Calculated properties

Formula, Space group, Functional, Result
NaTbSe2, R-3m, r2SCAN+rVV10, field gradient Vzz (Na) -0.083 ×10²¹ V/m²; field gradient's asymmetry (Na) 0.00; quadrupole coupling size (Na) 0.210 MHz; highest NQR line (Na) 0.105 MHz; field gradient Vzz (Se) 0.00 ×10²¹ V/m²
monoclinic chromous chloride (CrCl₂), "P2₁/c, No. 14", r2SCAN+U, field gradient Vzz (Cr) -3.83 ×10²¹ V/m²; field gradient's asymmetry (Cr) 0.16; quadrupole coupling size (Cr) 13.9 MHz; highest NQR line (Cr) 6.98 MHz; field gradient Vzz (Cl) -9.60 ×10²¹ V/m²; field gradient's asymmetry (Cl) 0.05
tetragonal LaCoNiGe₂, "I4̄m2, No. 119", r2SCAN, field gradient Vzz (Ge) 9.65 ×10²¹ V/m²; field gradient's asymmetry (Ge) 0.01; quadrupole coupling size (Ge) 45.8 MHz; highest NQR line (Ge) 7.63 MHz
hexagonal Nb₆NiSn₂, "P6̄2m, No. 189", r2SCAN, field gradient Vzz (Ni) -1.98 ×10²¹ V/m²; field gradient's asymmetry (Ni) 0.00; quadrupole coupling size (Ni) 7.78 MHz; highest NQR line (Ni) 3.89 MHz; field gradient Vzz (Sn) 12.1 ×10²¹ V/m²; field gradient's asymmetry (Sn) 0.00
tetragonal La₂IrPd₃Si₄, "P4̄m2, No. 115", r2SCAN, field gradient Vzz (La) 2.57 ×10²¹ V/m²; field gradient's asymmetry (La) 1; quadrupole coupling size (La) 12.8 MHz; highest NQR line (La) 2.45 MHz
tetragonal Rh₂NbSi, "P4/mmm, No. 123", r2SCAN, field gradient Vzz (Rh) -4.04 ×10²¹ V/m²; field gradient's asymmetry (Rh) 0.00; field gradient Vzz (Nb) -0.35 ×10²¹ V/m²; field gradient's asymmetry (Nb) 0.00; quadrupole coupling size (Nb) 2.71 MHz; highest NQR line (Nb) 0.452 MHz
monoclinic C₁₄H₁₄AgClN₄O₆, "C2/c, No. 15", r2SCAN+rVV10, field gradient Vzz (Ag) -20.5 ×10²¹ V/m²; field gradient's asymmetry (Ag) 0.35; field gradient Vzz (Cl) -0.20 ×10²¹ V/m²; field gradient's asymmetry (Cl) 0.32; quadrupole coupling size (Cl) 0.396 MHz; highest NQR line (Cl) 0.201 MHz
BiSbO3, Pnnm, r2SCAN+rVV10, field gradient Vzz (Bi) -56.0 ×10²¹ V/m²; field gradient's asymmetry (Bi) 0.26; quadrupole coupling size (Bi) 571 MHz; highest NQR line (Bi) 94.7 MHz; field gradient Vzz (Sb) -42.8 ×10²¹ V/m²; field gradient's asymmetry (Sb) 0.40
tetragonal Rb₂BaNp₂O₇, "I4/mmm, No. 139", r2SCAN+U, field gradient Vzz (Rb) -1.33 ×10²¹ V/m²; field gradient's asymmetry (Rb) 0.03; quadrupole coupling size (Rb) 4.31 MHz; highest NQR line (Rb) 2.15 MHz; field gradient Vzz (Ba) -1.96 ×10²¹ V/m²; field gradient's asymmetry (Ba) 0.03
tetragonal CrFePd₄, "P4/mmm, No. 123", r2SCAN, field gradient Vzz (Cr) 0.31 ×10²¹ V/m²; field gradient's asymmetry (Cr) 0.00; quadrupole coupling size (Cr) 1.13 MHz; highest NQR line (Cr) 0.564 MHz; field gradient Vzz (Fe) 2.90 ×10²¹ V/m²; field gradient's asymmetry (Fe) 0.13
monoclinic K₃Y₂InSe₆, "C2/m, No. 12", r2SCAN+rVV10, field gradient Vzz (Y) 1.42 ×10²¹ V/m²; field gradient's asymmetry (Y) 0.00; field gradient Vzz (In) -0.192 ×10²¹ V/m²; field gradient's asymmetry (In) 0.18; quadrupole coupling size (In) 3.59 MHz; highest NQR line (In) 0.597 MHz
tetragonal BaLaO₂Cl, "P4mm, No. 99", r2SCAN+rVV10, field gradient Vzz (Cl) 0.63 ×10²¹ V/m²; field gradient's asymmetry (Cl) 0.00; quadrupole coupling size (Cl) 1.24 MHz; highest NQR line (Cl) 0.619 MHz
tetragonal MgCo₂Ga, "P4/mmm, No. 123", r2SCAN, field gradient Vzz (Mg) -0.92 ×10²¹ V/m²; field gradient's asymmetry (Mg) 0.00; quadrupole coupling size (Mg) 4.45 MHz; highest NQR line (Mg) 1.33 MHz; field gradient Vzz (Co) 1.46 ×10²¹ V/m²; field gradient's asymmetry (Co) 0.38
SrYPdSe3, Cmcm, r2SCAN, field gradient Vzz (Sr) -1.91 ×10²¹ V/m²; field gradient's asymmetry (Sr) 0.46; quadrupole coupling size (Sr) 14.1 MHz; highest NQR line (Sr) 2.31 MHz; field gradient Vzz (Y) 1.28 ×10²¹ V/m²; field gradient's asymmetry (Y) 0.22
hexagonal Y₁₀Ga₃Bi₃, "P6̄2m, No. 189", r2SCAN, field gradient Vzz (Ga) 6.11 ×10²¹ V/m²; field gradient's asymmetry (Ga) 0.27; quadrupole coupling size (Ga) 25.2 MHz; highest NQR line (Ga) 12.8 MHz; field gradient Vzz (Bi) 24.6 ×10²¹ V/m²; field gradient's asymmetry (Bi) 0.38
orthorhombic SrSnTeSe, "Pmm2, No. 25", r2SCAN+rVV10, field gradient Vzz (Te) 26.4 ×10²¹ V/m²; field gradient's asymmetry (Te) 0.29; field gradient Vzz (Se) -19.3 ×10²¹ V/m²; field gradient's asymmetry (Se) 0.59
monoclinic CsRb₂AsBr₆, "P2₁/c, No. 14", r2SCAN+rVV10, field gradient Vzz (Cs) 5.33 ×10²¹ V/m²; field gradient's asymmetry (Cs) 0.84; quadrupole coupling size (Cs) 0.442 MHz; highest NQR line (Cs) 0.088 MHz; field gradient Vzz (Rb) 2.93 ×10²¹ V/m²; field gradient's asymmetry (Rb) 0.47
monoclinic TeSe₂O₆, "P2₁/c, No. 14", r2SCAN, field gradient Vzz (Te) 7.33 ×10²¹ V/m²; field gradient's asymmetry (Te) 0.61; field gradient Vzz (Se) -35.2 ×10²¹ V/m²; field gradient's asymmetry (Se) 0.03
AgAlP2S6, C2, r2SCAN+rVV10, field gradient Vzz (P) -0.76 ×10²¹ V/m²; field gradient's asymmetry (P) 0.19
trigonal Sc₂MgHf₂, "P3̄m1, No. 164", r2SCAN, field gradient Vzz (Sc) -0.03 ×10²¹ V/m²; field gradient Vzz (Mg) -1.66 ×10²¹ V/m²; field gradient's asymmetry (Mg) 0.00; quadrupole coupling size (Mg) 7.97 MHz; highest NQR line (Mg) 2.39 MHz; field gradient Vzz (Hf) 18.1 ×10²¹ V/m²
orthorhombic La₂RhAuCd₄, "Amm2, No. 38", r2SCAN, field gradient Vzz (Rh) 16.5 ×10²¹ V/m²; field gradient's asymmetry (Rh) 0.46
CuFeAsO6, C2/c, r2SCAN+U, field gradient Vzz (As) 1.62 ×10²¹ V/m²; field gradient's asymmetry (As) 0.48; quadrupole coupling size (As) 12.1 MHz; highest NQR line (As) 6.30 MHz
tetragonal Zn₂TeSe, "I4̄2d, No. 122", r2SCAN+rVV10, field gradient Vzz (Se) 1.93 ×10²¹ V/m²; field gradient's asymmetry (Se) 0.00
triclinic BaAg₂SnTe₃S, "P1, No. 1", r2SCAN+rVV10, field gradient Vzz (Ba) 2.52 ×10²¹ V/m²; field gradient's asymmetry (Ba) 0.39; quadrupole coupling size (Ba) 14.4 MHz; highest NQR line (Ba) 7.38 MHz; field gradient Vzz (Sn) 2.60 ×10²¹ V/m²; field gradient's asymmetry (Sn) 0.11